First-principles data

In3GaAl4P6As2 in Cm by GFN1-xTB (tight binding) -> unit cell volume 741.5 Å³, number of formula units Z 2
Fe2LuSi2 in #139 by DFT-r2SCAN -> unit cell volume (Z = 2) 149.6 Å³, volume per atom 14.96 Å³
Nb12RuIn3 in Pmmm by DFT-r2SCAN -> unit cell volume 291.8 Å³, number of formula units Z 1
tantalum trichloride in #12 by PET-OMATPES (a learned potential that was trained on r2SCAN), at its own relaxed structure and not DFT's -> cell volume 388.2 Å³, number of formula units Z 4
Cu2C3S3 in #2 by DFT-r2SCAN -> cell volume V (16 atoms) 235.4 Å³, volume per atom 14.71 Å³
WP3 in #62 by DFT-r2SCAN -> unit cell volume (Z = 4) 258.7 Å³
RhMoSi in #62 by DFT-r2SCAN -> unit-cell volume (12 atoms) 167.3 Å³, volume per atom 13.94 Å³
Al2Ga4As5Sb in #156 by PET-OMat-S (machine-learned potential) -> unit-cell volume 297.9 Å³, number of formula units Z 1
MgSn2O5 in Cmcm by DFT-PBEsol -> volume of the conventional unit cell (Z = 4) 418.9 Å³, volume per atom 13.09 Å³
Sc4C2SSe in #187 by HSE12 -> volume of the unit cell 125.8 Å³, number of formula units Z 1
Si8C3Ge5 in #8 by GFN1-xTB (tight binding) -> unit cell volume 590.6 Å³, number of formula units Z 2, volume per atom 18.46 Å³
Zr5C2N3 in #139 by DFT-r2SCAN -> cell volume (Z = 2) 249.5 Å³